{"formula": "Rh3NiGa2 (110) surface", "sg": "#123", "case": "6.3 Å slab", "xc": "HSE", "electron work function [eV]": 4.63}